Calculated properties

* tetragonal Na<sub>2</sub>MnSnS<sub>4</sub> (I-4): HSE06 hybrid DFT (remark: doubtful: it relaxed to a cell whose proportions differ from the given one's by over 8%) electron band mass 0.40 m0
* tetragonal YRhPt<sub>2</sub> (P4/mmm), neutral vacant yttrium site, simulation box of 32 atoms: r2SCAN meta-GGA average outward relaxation of the first-neighbor shell around the defect -0.130 Å, maximum host-atom displacement 0.134 Å